Computed values

[r2SCAN+rVV10] Tl2SnAs2Se6 (P-3, trigonal): unit cell volume = 311.0 Å³, number of formula units Z = 1
[DFT-r2SCAN] Zn3Ta2O8 (C2/c, monoclinic): unit cell volume (52 atoms) = 638.0 Å³
[SevenNet-0 (machine-learned potential)] Ba2ZrSnO6 (P4/mmm, tetragonal): unit cell volume (Z = 1) = 150.4 Å³
[DFT-r2SCAN] MgScCu2Ag2 (Imm2, orthorhombic): unit cell volume = 200.6 Å³, number of formula units Z = 2
[r2SCAN+rVV10] C10H7ClO (Pna2_1, orthorhombic): unit cell volume = 762.3 Å³, number of formula units Z = 4
[DFT-PBE] PdRuGeSi (Pmn2_1, orthorhombic): unit cell volume (Z = 2) = 119.3 Å³, volume per atom = 14.91 Å³
[DFT-PBEsol] BaPdGe2 (R-3m, rhombohedral): unit cell volume (hexagonal axes) = 277.6 Å³, number of atoms in the cell = 12
[DFT-r2SCAN] Hg2Zn3S2Se3 (R3m, rhombohedral): unit cell volume (hexagonal axes) = 718.4 Å³, number of formula units Z = 3
[DFT-r2SCAN] Ca2MgPd13Si2 (I4mm): unit cell volume (Z = 2) = 578.2 Å³
[DFT-r2SCAN] Ag2Mg2SeO6 (C2/m): unit cell volume = 280.9 Å³, number of formula units Z = 2
[DFT-r2SCAN] Th2Ni17-type Y2Zn17: unit cell volume (Z = 2) = 587.1 Å³, volume per atom = 15.45 Å³
[r2SCAN+rVV10] Cu4TeS3 (P-43m, cubic): unit cell volume (8 atoms) = 148.7 Å³
[PET-OMAD-S (machine-learned potential)] Zr4SeS3 (I4mm, tetragonal): unit cell volume = 286.5 Å³, number of atoms in the cell = 16
[DFT-r2SCAN] CdIn2Se4 (I-42m, tetragonal): unit cell volume = 408.3 Å³, number of atoms in the cell = 14, volume per atom = 29.16 Å³
[r2SCAN+rVV10] Hg5Te4Se (R3m): unit cell volume (hexagonal axes) = 1007 Å³, number of formula units Z = 3
[PET-OMAD-S (machine-learned potential)] MgAg2 (Cmcm, orthorhombic): unit cell volume = 206.3 Å³, number of formula units Z = 4
[DFT-PBEsol] BiRuO3 (Pm-3m, cubic): unit cell volume (Z = 1) = 60.60 Å³
[DFT-r2SCAN] GdHf3H8 (Pm-3m, cubic): unit cell volume (Z = 1) = 112.7 Å³, volume per atom = 9.390 Å³
[DFT-r2SCAN] BaZnGaSn2 (I-4m2, tetragonal): unit cell volume (10 atoms) = 269.1 Å³
[PET-MAD-S 1.6+D3(BJ) (machine-learned potential)] SnO2 (P6_3mc, hexagonal): unit cell volume = 78.61 Å³, number of formula units Z = 2
[DFT-r2SCAN] SrPdPb3 (I4mm): unit cell volume (10 atoms) = 292.4 Å³, volume per atom = 29.24 Å³
[DFT-r2SCAN] Hf2GaN (P6_3/mmc, hexagonal): unit cell volume = 123.0 Å³, number of formula units Z = 2
[DFT-r2SCAN] SrB2S4 (Cccm, orthorhombic): unit cell volume = 549.2 Å³, number of atoms in the cell = 28
[DFT-PBE] Ta2NbN3 (P-6): unit cell volume = 69.35 Å³, number of atoms in the cell = 6, volume per atom = 11.56 Å³
[rSCAN] YAuSi (P6_3mc, hexagonal): unit cell volume = 123.5 Å³, number of atoms in the cell = 6
[r2SCAN+D3(BJ)] AgBiSb2Te4 (Pmmm, orthorhombic): unit cell volume (8 atoms) = 238.4 Å³, volume per atom = 29.81 Å³
[rigid-ion Morse (force field)] SrAl2ZrO6 (I-42m): unit cell volume (Z = 2) = 206.6 Å³
[PET-OMat-S (machine-learned potential)] Cs2NbCl4Br2 (I4/mmm, tetragonal): unit cell volume = 637.0 Å³, number of formula units Z = 2
[MACE-MPA-0 (machine-learned potential)] Hf4ZnO2S (P-6m2, hexagonal): unit cell volume (8 atoms) = 120.6 Å³
[DFT-PBE] Zn3Sb2 (Pn-3m, cubic): unit cell volume (Z = 2) = 261.7 Å³, volume per atom = 26.17 Å³
[DFT-r2SCAN] La2HfSe5 (Pnma): unit cell volume (32 atoms) = 801.0 Å³
[PBE+D3(BJ)] Bi2Sb2SeTe5 (R3m, rhombohedral): unit cell volume (hexagonal axes) = 947.2 Å³, number of formula units Z = 3